| crystal | space group | system | method | remark | result |
|---|---|---|---|---|---|
| In6WO12 | R-3 | F on O's site, site 18f at 0.02 0.18 0.88, in the growth that favours it most | r²SCAN with HSE06 band edges | further charges may be stable | defect formation energy ΔHD,q (q = +1, EF = EV) -3.03 eV; defect formation energy ΔHD,q (q = 0, EF = EV) 0.47 eV |
| monoclinic CdZnTe2 | Cm, no. 8 | In_{Cd} center, site 2a at 0 0 0, in the growth that favours it most | r²SCAN+rVV10 with HSE06 band edges | further charges may be stable | defect formation energy ΔHD,q (q = +1, EF = EV) -0.69 eV; defect formation energy ΔHD,q (q = -1, EF = EV) 2.51 eV |
| orthorhombic RbAuSe | Cmcm, no. 63 | V_{Rb} center, in the growth that favours it most | r²SCAN+rVV10 with HSE06 band edges | further charges may be stable | defect formation energy ΔHD,q (q = 0, EF = EV) 1.09 eV; defect formation energy ΔHD,q (q = -1, EF = EV) 1.49 eV |
| Bi2Se2S | Pnma | Sn on Bi's site, site 4c at 0.01 0.25 0.17, in the growth that favours it most | r²SCAN+rVV10 with HSE06 band edges | further charges may be stable | defect formation energy ΔHD,q (q = +1, EF = EV) 0.01 eV; defect formation energy ΔHD,q (q = 0, EF = EV) 0.69 eV; defect formation energy ΔHD,q (q = -1, EF = EV) 1.34 eV |
| ScGeSbO6 | P42nm | Ge on Sc's site, in the growth that favours it most | r²SCAN with HSE06 band edges | further charges may be stable | defect formation energy ΔHD,q (q = +1, EF = EV) -2.47 eV |
| orthorhombic SrZnO2 | Pnma, no. 62 | Dy_{Sr} center, in the growth that favours it most | r²SCAN with HSE06 band edges | - | defect formation energy ΔHD,q (q = +1, EF = EV) -1.86 eV; defect formation energy ΔHD,q (q = 0, EF = EV) 1.95 eV |
| elpasolite Cs2NaScF6 | - | V_{Na} center, in the growth that favours it most | r²SCAN with HSE06 band edges | further charges may be stable | defect formation energy ΔHD,q (q = +1, EF = EV) 1.94 eV; defect formation energy ΔHD,q (q = 0, EF = EV) 1.23 eV; defect formation energy ΔHD,q (q = -1, EF = EV) 3.39 eV |
| Ruddlesden-Popper SrLa2Al2O7 | I4/mmm | Sr vacancy, in the growth that favours it most | r²SCAN with HSE06 band edges | - | defect formation energy ΔHD,q (q = +2, EF = EV) 4.84 eV; defect formation energy ΔHD,q (q = -1, EF = EV) 5.19 eV; defect formation energy ΔHD,q (q = -2, EF = EV) 6.27 eV |